Formula & Space group & System & Theory & Result \\
\hline
tetragonal Ba1 Te3 & P-42$_{1}$m, no. 113 & calculated at 300 K & r2SCAN+rVV10 & wavenumber below which vibrational modes carry 50% of the heat current 32 cm-1; wavenumber below which vibrational modes carry 90% of the heat current 76 cm-1 \\
CuAl2-type FeGe$_{2}$ & - & calculated at 300 K & r²SCAN & wavenumber below which vibrational modes carry 50% of the heat current 78 cm-1; wavenumber below which vibrational modes carry 90% of the heat current 196 cm-1 \\
triclinic Au1 O8 Rb1 S2 & P-1, no. 2 & calculated at 300 K & r²SCAN & wavenumber below which vibrational modes carry 90% of the heat current 401 cm-1 \\
trigonal Te & P3$_{1}$21, no. 152 & calculated at 300 K & r2SCAN+rVV10 & wavenumber below which vibrational modes carry 50% of the heat current 28 cm-1; wavenumber below which vibrational modes carry 90% of the heat current 56 cm-1 \\
monoclinic Na2 O7 P2 Pd1 & C2/c, no. 15 & calculated at 600 K & r²SCAN & wavenumber below which vibrational modes carry 50% of the heat current 46 cm-1; wavenumber below which vibrational modes carry 90% of the heat current 242 cm-1 \\
cubic ordered Ga$_{0.75}$Al$_{0.25}$Sb & P-43m, no. 215 & calculated at 300 K & r2SCAN+rVV10 & wavenumber below which vibrational modes carry 50% of the heat current 37 cm-1; wavenumber below which vibrational modes carry 90% of the heat current 69 cm-1 \\
laihunite (Fe$_{3}$Si$_{2}$O$_{8}$) & - & calculated at 600 K & r2SCAN+U & wavenumber below which vibrational modes carry 50% of the heat current 76 cm-1; wavenumber below which vibrational modes carry 90% of the heat current 202 cm-1 \\
monoclinic Mg1 Na1 O6 W1 Y1 & P2$_{1}$, no. 4 & calculated at 600 K & r²SCAN & wavenumber below which vibrational modes carry 50% of the heat current 59 cm-1; wavenumber below which vibrational modes carry 90% of the heat current 167 cm-1 \\
trigonal Ge1 Ir1 O6 Sr1 & P-31c, no. 163 & calculated at 300 K & r²SCAN & wavenumber below which vibrational modes carry 50% of the heat current 67 cm-1; wavenumber below which vibrational modes carry 90% of the heat current 132 cm-1 \\
rhombohedral In1 La1 O1 P1 & R-3m, no. 166 & calculated at 600 K & r²SCAN & wavenumber below which vibrational modes carry 50% of the heat current 43 cm-1; wavenumber below which vibrational modes carry 90% of the heat current 110 cm-1 \\
Ga5P3Se2S & Pmm2 & at 600 K & r²SCAN & wavenumber below which vibrational modes carry 50% of the heat current 55 cm-1; wavenumber below which vibrational modes carry 90% of the heat current 107 cm-1 \\
KV5S8 & Cm & at 600 K & r²SCAN & wavenumber below which vibrational modes carry 50% of the heat current 56 cm-1; wavenumber below which vibrational modes carry 90% of the heat current 158 cm-1 \\
tetragonal Fe2 Nd2 O3 Se2 & I4/mmm, no. 139 & calculated at 600 K & r²SCAN & wavenumber below which vibrational modes carry 50% of the heat current 87 cm-1; wavenumber below which vibrational modes carry 90% of the heat current 406 cm-1 \\
W3MoTe6Se2 & P-6m2 & at 600 K & r2SCAN+rVV10 & wavenumber below which vibrational modes carry 50% of the heat current 50 cm-1; wavenumber below which vibrational modes carry 90% of the heat current 96 cm-1 \\
tetragonal Be1 Ge1 Sb2 & I-42d, no. 122 & calculated at 600 K & r2SCAN+rVV10 & wavenumber below which vibrational modes carry 50% of the heat current 45 cm-1; wavenumber below which vibrational modes carry 90% of the heat current 99 cm-1 \\
orthorhombic As2 Ba1 Mg1 Sr1 & Cmc2$_{1}$, no. 36 & calculated at 600 K & r2SCAN+rVV10 & wavenumber below which vibrational modes carry 50% of the heat current 39 cm-1; wavenumber below which vibrational modes carry 90% of the heat current 99 cm-1 \\
BaSrF4 & I41/amd & at 300 K & r²SCAN & wavenumber below which vibrational modes carry 50% of the heat current 49 cm-1; wavenumber below which vibrational modes carry 90% of the heat current 180 cm-1 \\
tetragonal F6 Fe1 Mn2 & P4$_{2}$/mnm, no. 136 & calculated at 300 K & r2SCAN+U & wavenumber below which vibrational modes carry 50% of the heat current 78 cm-1; wavenumber below which vibrational modes carry 90% of the heat current 187 cm-1 \\
triclinic Ga1 S2 & P-1, no. 2 & calculated at 600 K & r2SCAN+rVV10 & wavenumber below which vibrational modes carry 50% of the heat current 54 cm-1; wavenumber below which vibrational modes carry 90% of the heat current 125 cm-1 \\
rhombohedral O12 U1 Y6 & R-3, no. 148 & calculated at 600 K & r²SCAN & wavenumber below which vibrational modes carry 50% of the heat current 60 cm-1; wavenumber below which vibrational modes carry 90% of the heat current 225 cm-1 \\
orthorhombic Be1 Ge1 N2 & Pna2$_{1}$, no. 33 & calculated at 600 K & r²SCAN & wavenumber below which vibrational modes carry 50% of the heat current 116 cm-1; wavenumber below which vibrational modes carry 90% of the heat current 239 cm-1 \\
Cu3VTe2S2 & Cmm2 & at 300 K & r²SCAN & wavenumber below which vibrational modes carry 50% of the heat current 40 cm-1; wavenumber below which vibrational modes carry 90% of the heat current 65 cm-1 \\
orthorhombic Al2 Bi1 La1 O6 & Imm2, no. 44 & calculated at 600 K & r²SCAN & wavenumber below which vibrational modes carry 50% of the heat current 156 cm-1; wavenumber below which vibrational modes carry 90% of the heat current 518 cm-1 \\
rhombohedral Al2 Co1 Cr3 S8 & R3m, no. 160 & calculated at 300 K & r²SCAN & wavenumber below which vibrational modes carry 50% of the heat current 60 cm-1; wavenumber below which vibrational modes carry 90% of the heat current 138 cm-1 \\